Simulation summary

PET-OMat-S (machine-learned potential) gives Y3SiN in Pm-3m a cell volume (Z = 1) of 103.4 Å³ and a volume per atom of 20.67 Å³. r2SCAN+rVV10 predicts that Sc3CuGa2 in P-3m1 has a cell volume of 215.5 Å³ and a number of formula units Z of 2. r2SCAN gives MgTiO3 in R3m a cell volume (hexagonal axes, 15 atoms) of 176.0 Å³. r2SCAN gives Ag₂Co₂Ba₄CN in I4/mmm, No. 139 a cell volume of 485.5 Å³, a number of formula units Z of 2 and a volume per atom of 24.28 Å³. r2SCAN+rVV10 predicts that Ba3Zn4 in Cmcm has a cell volume of 835.8 Å³ and a number of atoms in the cell of 28. r2SCAN+rVV10 predicts that intermetallic V₂Ga₅ in P4/mbm, No. 127 has a cell volume (Z = 2) of 213.9 Å³. rVV10 gives CdAg₂P₂S₆ in C2/c, No. 15 a cell volume of 977.5 Å³ and a number of atoms in the cell of 44. r2SCAN+U+rVV10 predicts that bismuth iron palladium oxide (Bi₂FePdO₆) in P1, No. 1 has a cell volume (80 atoms) of 1016 Å³. r2SCAN+rVV10 predicts that calcium zirconium nitride (Ca₂ZrN₂) in P-3m1, No. 164 has a cell volume (5 atoms) of 86.00 Å³. r2SCAN+SOC gives L12 La3In in Pm-3m a cell volume of 130.7 Å³ and a number of atoms in the cell of 4. r2SCAN predicts that barium zirconium vanadium sulfide (Ba₂ZrVS₆) in Fm-3m, No. 225 has a cell volume of 932.0 Å³ and a number of formula units Z of 4. SevenNet-l3i5 (machine-learned potential) gives AlB2-type VB2 in P6/mmm a cell volume of 23.58 Å³ and a number of atoms in the cell of 3. EAM (force field) gives intermetallic FeCoPtNi in Pmmm, No. 47 a cell volume (4 atoms) of 46.91 Å³. r2SCAN+rVV10 gives copper rhodium bromide (CuRhBr₆) in C2/m, No. 12 a cell volume of 411.7 Å³ and a number of atoms in the cell of 16. PBE gives cesium gold telluride (Cs₅AuTe₂) in C2/c, No. 15 a cell volume of 2076 Å³ and a number of formula units Z of 4. PBEsol gives rock-salt ZrC in Fm-3m a cell volume of 102.0 Å³ and a number of formula units Z of 4. LDA gives ZrTi3O8 in P1 a cell volume of 141.0 Å³ and a number of formula units Z of 1. PW91 gives face-centered cubic Rh a cell volume (4 atoms) of 56.77 Å³ and a volume per atom of 14.19 Å³. PBEsol predicts that PtNi2Si in I-4m2 has a cell volume of 94.33 Å³ and a number of formula units Z of 2. PET-OMat-S (machine-learned potential) predicts that intermetallic La₃Pt₂NiIn₃ in P-62m, No. 189 has a cell volume (Z = 1) of 214.2 Å³ and a volume per atom of 23.80 Å³. MACE-MPA-0 (machine-learned potential) gives intermetallic YHfIr₂Al in I-4m2, No. 119 a cell volume (10 atoms) of 198.4 Å³. MACE-MPA-0 (machine-learned potential) gives ordered Cd₀.₂₅Zn₀.₇₅Se₀.₅Te₀.₅ in Cm, No. 8 a cell volume of 452.4 Å³ and a number of atoms in the cell of 16. r2SCANh predicts that Mg3NiS4 in Pm-3m has a cell volume of 134.0 Å³, a number of atoms in the cell of 8 and a volume per atom of 16.75 Å³. PET-MAD-S 1.6 (machine-learned potential) predicts that cesium thallium fluoride (Cs₃TlF₄) in R3m, No. 160 has a cell volume (hexagonal axes) of 632.1 Å³ and a number of atoms in the cell of 24. MACE-MPA-0 (machine-learned potential) gives lanthanum copper oxide (La₂CuO₄) in Fmmm, No. 69 a cell volume of 410.9 Å³, a number of atoms in the cell of 28 and a volume per atom of 14.67 Å³. r2SCAN gives intermetallic Pd₂AgAu in I4/mmm, No. 139 a cell volume of 128.6 Å³ and a number of formula units Z of 2. PET-OMat-S (machine-learned potential) predicts that Ni₈Si₇Ge in R3, No. 146 has a cell volume (hexagonal axes) of 559.1 Å³ and a number of formula units Z of 3. r2SCAN predicts that ThNH in F-43m, No. 216 has a cell volume (12 atoms) of 175.3 Å³ and a volume per atom of 14.61 Å³. rVV10 predicts that Mo₃TaS₄Se₄ in P3m1, No. 156 has a cell volume (Z = 1) of 243.2 Å³ and a volume per atom of 20.27 Å³. PBEsol gives manganese sulfide (MnS) in P4₂/mnm, No. 136 (remark: not the ground state) a cell volume of 176.7 Å³ and a number of formula units Z of 4. r2SCAN+U predicts that KSr2Ti2OsO9 in P4mm has a cell volume of 180.0 Å³, a number of formula units Z of 1 and a volume per atom of 12.00 Å³. HSE06 predicts that CaAgCu2Ni2 in Imm2 has a cell volume of 176.9 Å³, a number of formula units Z of 2 and a volume per atom of 14.74 Å³.